Simulation summary

Task: estimate the MACE-MPA-0 (machine-learned potential) result for tetragonal AgLaSb in No. 109.
Answer: volume of the conventional unit cell 331.7 Å³, number of formula units Z 4 and volume per atom 27.64 Å³

Task: estimate the PBE+D3(BJ) result for monoclinic VHfCl$_8$ in No. 3.
Answer: volume of the conventional unit cell (Z = 1) 255.9 Å³

Task: estimate the PET-OMAD-S (machine-learned potential) result for scheelite-type PWO in No. 88.
Answer: volume of the conventional unit cell 356.3 Å³ and number of formula units Z 4

Task: estimate the r2SCAN meta-GGA result for orthorhombic CuLa$_2$N in No. 63.
Answer: volume of the conventional unit cell (Z = 4) 342.7 Å³

Task: estimate the GGA-PBE result for cubic TaPb$_2$FeO$_6$ in No. 225 (remark: not the ground state).
Answer: volume of the conventional unit cell (40 atoms) 526.9 Å³

Q: What does MACE-MPA-0 (machine-learned potential) give for trigonal Hg$_3$SSe$_2$ in No. 156?
A: The volume of the conventional unit cell is 356.6 Å³ and the number of atoms in the cell is 12.

Q: What does r2SCAN meta-GGA give for rhombohedral InAg$_2$NaCl$_6$ in No. 146?
A: The volume of the conventional unit cell (hexagonal axes) is 728.9 Å³ and the number of formula units Z is 3.

Task: estimate the GGA-PBEsol result for tetragonal InAgZn$_2$Te$_4$ in No. 121.
Answer: volume of the conventional unit cell (16 atoms) 485.9 Å³

Q: What does GGA-PBE give for trigonal Bi$_2$Ag$_3$SbSe$_6$ in No. 164?
A: The volume of the conventional unit cell (Z = 1) is 298.9 Å³ and the volume per atom is 24.91 Å³.

Q: What does r2SCAN meta-GGA give for cubic RbCl$_3$ in No. 205?
A: The volume of the conventional unit cell is 529.6 Å³ and the number of formula units Z is 4.

Q: What does r2SCAN meta-GGA give for hexagonal zirconium dioxide (ZrO$_2$) in No. 189?
A: The volume of the conventional unit cell (Z = 3) is 89.91 Å³.

Task: estimate the PET-OMAD-S+D3(BJ) (machine-learned potential) result for monoclinic Bi$_2$Sb$_2$SSe$_5$ in No. 6.
Answer: volume of the conventional unit cell 252.3 Å³, number of formula units Z 1 and volume per atom 25.23 Å³

Q: What does r2SCAN meta-GGA give for orthorhombic In$_5$ZnHf$_6$ in No. 65?
A: The volume of the conventional unit cell is 498.5 Å³, the number of atoms in the cell is 24 and the volume per atom is 20.77 Å³.

Task: estimate the r2SCAN+rVV10 result for monoclinic CuRbTeSe$_3$ in No. 11.
Answer: volume of the conventional unit cell (Z = 2) 335.9 Å³ and volume per atom 27.99 Å³

Task: estimate the r2SCAN meta-GGA result for ZrNbMn2 in P4/mmm.
Answer: volume of the conventional unit cell (Z = 1) 60.55 Å³

Q: What does GGA-PBE give for cubic AlLi$_2$Ge in No. 216?
A: The volume of the conventional unit cell is 263.0 Å³ and the number of formula units Z is 4.

Task: estimate the GGA-PBE result for anatase-type tin dioxide in No. 141.
Answer: volume of the conventional unit cell 177.1 Å³ and number of formula units Z 4

Task: estimate the GGA-PBE result for ScFeRh2 in P4/mmm.
Answer: volume of the conventional unit cell (4 atoms) 60.72 Å³

Q: What does r2SCAN meta-GGA give for rhombohedral Cu$_3$LuS$_3$ in No. 148?
A: The volume of the conventional unit cell (hexagonal axes, Z = 6) is 712.7 Å³.

Q: What does r2SCAN meta-GGA give for orthorhombic AgCu in No. 51?
A: The volume of the conventional unit cell (Z = 2) is 57.85 Å³.

Q: What does HSE06 hybrid DFT give for tetragonal Al$_2$ZnPdSr in No. 107?
A: The volume of the conventional unit cell is 207.5 Å³, the number of formula units Z is 2 and the volume per atom is 20.75 Å³.

Task: estimate the r2SCAN+SOC result for orthorhombic Ga$_2$ScLa$_2$ in No. 71.
Answer: volume of the conventional unit cell (10 atoms) 271.7 Å³

Task: estimate the r2SCAN meta-GGA result for cadmium tin phosphide chalcopyrite.
Answer: volume of the conventional unit cell (Z = 4) 408.2 Å³

Task: estimate the OFR2 result for tetragonal Au$_5$PtCr$_2$ in No. 139.
Answer: volume of the conventional unit cell 260.0 Å³ and number of formula units Z 2

Task: estimate the r2SCAN meta-GGA result for orthorhombic Gd$_2$CaO$_4$ in No. 62.
Answer: volume of the conventional unit cell (28 atoms) 396.2 Å³

Task: estimate the r2SCAN+rVV10 result for hexagonal NbSnSe$_2$ in No. 187.
Answer: volume of the conventional unit cell (Z = 1) 93.52 Å³

Q: What does r2SCAN+rVV10 give for monoclinic TlAsBr$_3$ in No. 12?
A: The volume of the conventional unit cell (20 atoms) is 727.6 Å³.

Q: What does GGA-PBEsol give for trigonal SnGeSi in No. 156?
A: The volume of the conventional unit cell is 305.3 Å³, the number of formula units Z is 4 and the volume per atom is 25.45 Å³.

Q: What does r2SCAN+U give for triclinic Mo$_4$P$_7$O$_{24}$ in No. 2?
A: The volume of the conventional unit cell (70 atoms) is 947.8 Å³.

Q: What does SevenNet-0+D3(BJ) (machine-learned potential) give for BaCaTi2O6 in P4/mmm, #123?
A: The volume of the conventional unit cell is 122.0 Å³ and the number of formula units Z is 1.

Q: What does HSE06 hybrid DFT give for orthorhombic Y$_2$GeO$_4$S in No. 57?
A: The volume of the conventional unit cell (32 atoms) is 464.6 Å³.

Task: estimate the HSE12 result for rhombohedral lutetium(III) selenide (Lu$_2$Se$_3$) in No. 167.
Answer: volume of the conventional unit cell (hexagonal axes, Z = 6) 820.6 Å³